First-principles data

At the r²SCAN with HSE06 band edges level, a S vacancy (VS) in HgZnS2 (space group P-4m2) (in the growth that favours it most) (remark: further charges may be stable) shows a formation energy at the VBM for charge state +2 of -0.21 eV and a formation energy at the VBM for charge state 0 of 1.13 eV.
At the r2SCAN level, Lu5Ni2Bi (space group I4/mcm) shows a theoretical density of 10.75 g/cm3, an energy relative to the most stable decomposition products of 9 meV per atom, an energy of cohesion of 4.60 eV atom⁻¹ and a N(EF) of 0.93 per eV per atom.